DD-RSH-CAM gives a vacant nitrogen site in wurtzite-derived ZnSiN2 (4a position with (x, y, z) = (0.11, 0.15, 0.41)) (remark: further charges may be stable) a (2−/1−) double acceptor level above the valence band of 5.24 eV and a (2−/1−) double acceptor level below the conduction band of 0.25 eV.

r2SCAN gives ScGeTe [No. 129] an E_form of -0.9 eV/atom.

r2SCAN gives MgZn4Se5 [No. 119] (-1.5% biaxial strain parallel to (001)) a minimum optical phonon frequency ω_min at the Γ point (imaginary modes negative) of 47.82 cm-1, a mean clamped-ion dielectric constant of 5.891, an isotropically averaged refractive index n(λ → ∞) of 2.427 and an optical birefringence (extraordinary minus ordinary) of -0.005.

LDA predicts that TiGeO4 [No. 65] has a minimum optical phonon frequency ω_min at the Γ point (imaginary modes negative) of 129.5 cm-1.

r2SCAN predicts that FeSn2Ge [Cmcm] has a V/N of 21 A^3/atom.

GW (G0W0@HSE06) gives In3GaSb4 [P-43m] a computed VBM–CBM gap of 0.4 eV.

r2SCAN gives a self-trapped hole polaron in spurrite (Ca5Si2O8(CO3)) an EST of 0.97 eV, a level position above the VBM of 2.37 eV and a distortion energy E_dist of 1.40 eV.

r2SCAN gives AgCu5S4 [Pmmn] an unscreened plasma frequency of 2.84 eV, a √⟨v_F²⟩ of 3.68 ×10⁵ m/s, a ρ0 × λ of 23.0 ×10⁻¹⁶ Ω m², an ωp,min of 1.31 eV, an ωp,max of 4.53 eV and a ρλ product along the best axis of 9.13 ×10⁻¹⁶ Ω m².

r2SCAN predicts that Y2CuSi2 [No. 12] has a DOS(EF) of 0.41 per eV per atom.

r2SCAN predicts that orthorhombic FeSi2 has an iron 3d occupation number per atom of 7.2, a band center ε_3d − E_VBM of occupied Fe states of -1.83 eV, a silicon 3p occupation number per atom of 2.8 and a band center ε_3p − E_VBM of occupied Si states of -4.71 eV.

r2SCAN predicts that Mg3H5F [No. 10] has an effective electron mass in the b direction of 0.49 m0, an electron effective mass me* at 6° to [10−1] of 0.66 m0 and a me* at 25° from the (100) plane normal of 1.5 m0.

r2SCAN+rVV10 with HSE06 band edges gives a fluorine-on-sulfur substitution in rhombohedral WS2 (3a position with (x, y, z) = (0, 0, 0.42)) a (0/1+) donor level above the valence band of 0.79 eV, a (0/1+) donor level below the conduction band of 0.82 eV, a (1−/0) acceptor level above the valence band of 1.25 eV and a (1−/0) acceptor level below the conduction band of 0.36 eV.